Computed values

compound & symmetry & functional & result & experiment \\
\hline
BaYAuSi3 & Fmmm & r2SCAN & energy above the hull (EAH) 101 meV/atom; crystal binding energy relative to isolated atoms 4.58 eV per atom; N(EF) 0.41 per eV per atom; unrenormalised electronic heat capacity coefficient 5.76 mJ/(mol K²); mass per unit volume 6.11 g/cm³; DFT+SOC formation energy -0.666 eV per atom & - \\
tetragonal Mg5PtIn & P4/mmm, no. 123 & r2SCAN & energy above the hull (EAH) 1 meV/atom; crystal binding energy relative to isolated atoms 2.78 eV per atom; N(EF) 0.33 per eV per atom; unrenormalised electronic heat capacity coefficient 5.53 mJ/(mol K²); mass per unit volume 4.88 g/cm³; DFT+SOC formation energy -0.398 eV per atom & - \\
EuPt4In & F-43m & r2SCAN & energy above the hull (EAH) 13 meV/atom; crystal binding energy relative to isolated atoms 5.33 eV per atom; N(EF) 0.58 per eV per atom; unrenormalised electronic heat capacity coefficient 8.22 mJ/(mol K²); mass per unit volume 15.6 g/cm³; DFT+SOC formation energy -0.761 eV per atom & - \\
tetragonal Ni5Zn2GeB2 & P4/mbm, no. 127 & r2SCAN & energy above the hull (EAH) 64 meV/atom; crystal binding energy relative to isolated atoms 4.46 eV per atom; N(EF) 0.44 per eV per atom; unrenormalised electronic heat capacity coefficient 10.3 mJ/(mol K²); mass per unit volume 8.24 g/cm³ & - \\
tetragonal TaV2Sb & P42/mmc, no. 131 & r2SCAN & energy above the hull (EAH) 70 meV/atom; crystal binding energy relative to isolated atoms 5.13 eV per atom; N(EF) 0.35 per eV per atom; unrenormalised electronic heat capacity coefficient 3.28 mJ/(mol K²); mass per unit volume 10.4 g/cm³; DFT+SOC formation energy -0.169 eV per atom & - \\
cubic CrMnRuSi & F-43m, no. 216 & r2SCAN & energy above the hull (EAH) 0.0 meV/atom; crystal binding energy relative to isolated atoms 4.83 eV per atom; N(EF) 0.53 per eV per atom; unrenormalised electronic heat capacity coefficient 4.96 mJ/(mol K²); mass per unit volume 7.66 g/cm³ & - \\
hexagonal Ba3Pt2InO9 & P63/mmc, no. 194 & r2SCAN & energy above the hull (EAH) 2 meV/atom; crystal binding energy relative to isolated atoms 4.90 eV per atom; N(EF) 0.52 per eV per atom; unrenormalised electronic heat capacity coefficient 18.3 mJ/(mol K²); mass per unit volume 8.12 g/cm³; DFT+SOC formation energy -1.896 eV per atom & - \\
monoclinic La4Ni2Pd5 & P2/m, no. 10 & r2SCAN & energy above the hull (EAH) 46 meV/atom; crystal binding energy relative to isolated atoms 4.82 eV per atom; N(EF) 0.54 per eV per atom; unrenormalised electronic heat capacity coefficient 13.9 mJ/(mol K²); mass per unit volume 8.46 g/cm³ & - \\
gupeiite (Fe3Si) & - & r2SCAN & energy above the hull (EAH) 15 meV/atom; crystal binding energy relative to isolated atoms 4.87 eV per atom; N(EF) 0.69 per eV per atom; unrenormalised electronic heat capacity coefficient 6.48 mJ/(mol K²); mass per unit volume 7.31 g/cm³ & density 7.25 g/cm³ (D0_3, from lattice parameters) \\
monoclinic Ag2GaSe2S & Cc, no. 9 & r2SCAN & energy above the hull (EAH) 78 meV/atom; crystal binding energy relative to isolated atoms 3.12 eV per atom; N(EF) 0.61 per eV per atom; unrenormalised electronic heat capacity coefficient 8.58 mJ/(mol K²); mass per unit volume 5.45 g/cm³ & - \\
cubic NbMnRhGa & F-43m, no. 216 & r2SCAN & energy above the hull (EAH) 149 meV/atom; crystal binding energy relative to isolated atoms 4.85 eV per atom; N(EF) 0.69 per eV per atom; unrenormalised electronic heat capacity coefficient 6.52 mJ/(mol K²); mass per unit volume 9.00 g/cm³ & - \\
tetragonal NiPtSi & P4/nmm, no. 129 & r2SCAN & energy above the hull (EAH) 0.0 meV/atom; crystal binding energy relative to isolated atoms 5.66 eV per atom; N(EF) 0.11 per eV per atom; unrenormalised electronic heat capacity coefficient 0.75 mJ/(mol K²); mass per unit volume 12.35 g/cm³; DFT+SOC formation energy -0.633 eV per atom & - \\